Formula; Space group; Functional; Result
BiRhSe; P2₁3; PBEsol; "cell volume (Z = 4) 247.7 Å³; volume per atom 20.64 Å³"
Ba3WO6; Fm-3m; PBEsol; "volume of the conventional unit cell 681.9 Å³; number of atoms in the cell 40; volume per atom 17.05 Å³"
CdGeLi₂S₂Se₂; Pmn2₁; HSE06+D3; "conventional cell volume 348.2 Å³; number of atoms in the cell 16"
Al₂As₃GaIn₃Sb₃; P31m; PBE0; "unit cell volume 342.8 Å³; number of formula units Z 1"
ClFOV; Cc; r2SCAN+U; "unit cell volume (Z = 4) 245.0 Å³; volume per atom 15.31 Å³"
As₂BaSb; C2/m; SG4; "volume of the conventional unit cell 450.5 Å³; number of atoms in the cell 16"
LaO₈Ta₂Y; C2; r²SCAN; "unit cell volume 312.8 Å³; number of formula units Z 2"
orthorhombic B₃Ni₄; -; PET-MAD-S 1.6 (machine-learned potential); "cell volume 229.4 Å³; number of formula units Z 4"
Ba5TaSb3O15; P3m1; MACE-MPA-0 (machine-learned potential); volume of the unit cell (24 atoms) 361.5 Å³
Ba4Ir3Ga; P-3m1; r²SCAN; "unit-cell volume 244.5 Å³; number of atoms in the cell 8"
BaCaAg; P21/c; r²SCAN; "unit-cell volume 457.3 Å³; number of formula units Z 4; volume per atom 38.11 Å³"
α-bismuth; -; PBE; "unit cell volume (hexagonal axes) 220.8 Å³; number of atoms in the cell 6; volume per atom 36.79 Å³"